DFT results

crystal, symmetry, method, result
Ba2CuGeSi2(011) surface, Fmmm, DFT-r2SCAN, surface energy per unit area 0.78 J m-2
SrAg2GaGe, I4mm, SevenNet-0 (machine-learned potential), formation energy per atom -0.36 eV/atom
Ba2CoTaO6 (barium cobalt tantalum oxide), Immm, r2SCAN+U, total magnetic moment per atom 0.00 μB/atom
Sc-Zr-Al compound ScZr2Al, I4/mmm, DFT-PBEsol, electronic DOS in a window of about ±0.2 eV centered on the Fermi energy 1.015 states/eV per atom; mean Fermi speed 3.296 10⁵ m/s; Voigt–Reuss–Hill shear modulus 45.39 GPa; Young's modulus (Voigt–Reuss–Hill average) 116.8 GPa; C11 135.1 GPa; C12 86.20 GPa